Calculated properties

Within r2SCAN, InPt2Sr6 (Immm, #71) is found to have a total spin magnetic moment with spin-orbit coupling of 1.00 μB per formula unit.

Within r2SCAN, Am4Cu4K2S9 (C2/m, #12) is found to have a total spin magnetic moment with spin-orbit coupling of 23.39 μB per formula unit.

Within r2SCAN, La6Pt4Sn (Cmcm) is found to have a total spin magnetic moment with spin-orbit coupling of 0.46 μB per formula unit.

La5Sn3S (P63/mcm) was studied in r2SCAN, where its total spin magnetic moment with spin-orbit coupling equals 0.99 μB per formula unit.

Within r2SCAN, Sr3AtO7 (Cm, #8) is found to have a total spin magnetic moment with spin-orbit coupling of 1.00 μB per formula unit.

Within r2SCAN, Bi2Ir2Y7 (Imm2, #44) is found to have a total spin magnetic moment with spin-orbit coupling of 1.80 μB per formula unit.

Within r2SCAN, Sc5Pb3 (P63/mcm) is found to have a total spin magnetic moment with spin-orbit coupling of 0.66 μB per formula unit.

Cu4Pb3CsCl12 (R32, #155) was studied in r²SCAN+U+rVV10, where its total spin magnetic moment with spin-orbit coupling equals 1.00 μB per formula unit.